| crystal | symmetry | system | functional | remark | result |
|---|---|---|---|---|---|
| tetragonal AlRh4Sc2Zn | P4/mmm, no. 123 | - | r2SCAN | - | g(EF) 0.32 per eV per atom |
| CaTiO3 (100)/SiC (110) (F-43m) interface | - | - | r2SCAN+rVV10 | - | separation work 3.08 J/m^2; shortest nearest-neighbour distance across the interface 1.67 Å; dipole-induced potential shift at the interface -1.85 eV |
| monoclinic Cl5Pa | C2/c, no. 15 | - | r2SCAN+rVV10 and r2SCAN | - | Fröhlich coupling constant α for electrons 12.9; effective LO phonon energy ħω_LO 27 meV |
| cubic O8SiSn6 | F-43m, no. 216 | - | r2SCAN | - | minimum optical phonon frequency ω_min at the Γ point (imaginary modes negative) -88.98 1/cm |
| a-HfO2/largely disordered BeNb interface, interfacial oxygen 4.5 nm⁻² | - | - | r2SCAN | a learned potential made the glass | electrode work function (WF) after interface cleavage 4.310 eV |
| cubic PRhTe | P213, no. 198 | - | r2SCAN | - | volume per atom 18.6 Å³/atom |
| Cs3Nb2AsSe11 | Cc | - | optB86b-vdW | - | unit-cell parameter a 15.194 Å; unit-cell edge length b 13.753 Å; c-axis lattice parameter 10.177 Å; β 97.92 deg |
| monoclinic IrLa2Ni | P21/m, no. 11 | - | r2SCAN | - | La-5d N(EF) per eV per La atom 0.58; La-4f N(EF) per eV per La atom 0.061; Ni-3d N(EF) per eV per Ni atom 0.26; Ir-5d N(EF) per eV per Ir atom 0.19 |
| WMoRu6 | P-6m2 | - | r2SCAN | - | worst-axis resistivity scaling figure of merit ρ0 × λ 9.40 ×10⁻¹⁶ Ω m² |
| tetragonal AlCdCuTe3 | I-42d, no. 122 | - | the study of doping limits (r2SCAN, against HSE06's band edges) | - | p-type Fermi level limit above Ev 0.22 eV; upper limit of the Fermi level under n-type doping, measured down from the CBM 0.888 eV |
| Na2TlOsBr8 | P2/m | - | r2SCAN+rVV10 | - | TN 25 K; TMF 36 K; paramagnetic Curie temperature θp -36 K; energy width of the spin-wave spectrum 18 meV; maximum magnon propagation speed 13 km s⁻¹; velocity of the slowest spin waves 9.5 km s⁻¹ |
| cubic InNi3 | Pm-3m, no. 221 | -2.4% uniaxial strain along [001] | PBEsol+DMFT | - | largest persistent d-electron local moment in the paramagnet 0.221 Bohr magnetons; maximum equal-time d-shell moment 1.005 Bohr magnetons; m*/m_band 1.895 |
| orthorhombic F3KMn | Pnma, no. 62 | - | HSE06 | - | computed smallest direct band-gap energy Eg,dir 5.32 eV |
| Mg2PdBi2 | Ibam | - | r2SCAN | - | visible light transmittance of a 10 nm film 49 %; hyperbolic spectral bandwidth Δ(ħω) 0.00 eV; average imaginary part of the interband relative permittivity (800–2500 nm) 29 |
| amorphous As27Ge23Te36Se14 | - | - | r2SCAN with HSE06's shift | a learned potential made the glass | n(1550 nm) 3.870 |
| Pm-3m Ca3BiN(110) on Pn-3m SiC2N4(110) | - | - | r2SCAN+rVV10 | - | shortest nearest-neighbour distance across the interface 2.49 Å; dipole-induced potential shift at the interface -2.81 eV |
| triclinic Ga2MoO5 | P-1, no. 2 | - | r2SCAN | - | maximum local magnetic moment 1.06 Bohr magnetons; magnetic polarization J 0.00 T; min(E_non-FM) − EFM -114 meV per magnetic atom |
| monoclinic AcCa2KSe4 | P2/m, no. 10 | - | r2SCAN+rVV10 | - | volume per atom 29.1 Å³/atom |
| orthorhombic Bi3NbO7 | C2221, no. 20 | (010) facet, terminated by O (out of 4 O) over 2 Bi, 3 O (out of 4 O) and 2 O | r2SCAN | - | surface energy per unit area 0.47 J/m^2 |
| tetragonal CaSc | P4/nmm, no. 129 | - | r2SCAN | - | number of interstitial electrons per formula unit 0.37 |
| orthorhombic AsGa3InPSb2 | Pmm2, no. 25 | - | PBEsol | - | minimum optical phonon frequency ω_min at the Γ point (imaginary modes negative) 49.39 1/cm |
| orthorhombic BaF4Mg | Cmc21, no. 36 | - | r2SCAN | - | average electron effective mass 0.55 m0 |
| Y2MgRh4Ga3 | P-4m2 | - | r2SCAN | - | 4p-projected electron count per Ga site in the occupied bands 2.3; centroid of the occupied Ga 4p PDOS (EF = 0) -3.05 eV |
| cubic LaMg2Sr | Fm-3m, no. 225 | - | r2SCAN | - | volume per atom 34.0 Å³/atom |